- SrPuO5 (strontium plutonium oxide) in C2/c: r2SCAN unit-cell volume 481.6 Å³, number of atoms in the cell 28, volume per atom 17.20 Å³
- Tm8NiTl3 in P63mc: PBE unit-cell volume (Z = 2) 633.6 Å³, volume per atom 26.40 Å³
- Sn3S4Te2 in P3m1: PBE+D3(BJ) unit-cell volume 224.1 Å³, number of formula units Z 1
- Lu-Cu-Sn compound LuCuSn in P63/mmc: PBEsol unit-cell volume (6 atoms) 119.2 Å³
- Ni-Cu compound Ni5Cu2 in C2/m: EAM (force field) unit-cell volume 156.0 Å³, number of atoms in the cell 14, volume per atom 11.15 Å³
- Na3MgCo2O6 (sodium magnesium cobalt oxide) in C2: r2SCAN+U unit-cell volume 233.0 Å³, number of formula units Z 2, volume per atom 9.710 Å³
- Cs2TiS3 in C2/m: r2SCAN+rVV10 unit-cell volume 824.4 Å³, number of atoms in the cell 24, volume per atom 34.35 Å³
- γ-CsPbI3 in Pnma: PBEsol unit-cell volume 876.0 Å³, number of atoms in the cell 20, volume per atom 43.80 Å³
- CuS (copper sulfide) in R-3m: r2SCAN unit-cell volume (hexagonal axes) 209.8 Å³, number of atoms in the cell 12
- Sc4SiTe3 in Pm-3m: r2SCAN unit-cell volume 194.3 Å³, number of formula units Z 1, volume per atom 24.28 Å³
- CsNaBi2Ti4O12 in Amm2: PBEsol unit-cell volume (40 atoms) 545.1 Å³
- SrIn4O6 (strontium indium oxide) in Cmcm: r2SCAN unit-cell volume 632.7 Å³, number of atoms in the cell 44
- Ga3InSe2S2 in Cm: PET-MAD-S 1.6+D3(BJ) (machine-learned potential) unit-cell volume 385.6 Å³, number of formula units Z 2
- Y-Lu-Cu-In compound YLuCu2In4 in Amm2: MACE-MPA-0 (machine-learned potential) unit-cell volume (Z = 2) 342.2 Å³
- In5Al3As4Sb4 in R3m: HSE06 unit-cell volume (hexagonal axes, 48 atoms) 1417 Å³
- NaPb2BiBr8 in P2/m: r2SCAN+rVV10 unit-cell volume (Z = 1) 412.7 Å³, volume per atom 34.39 Å³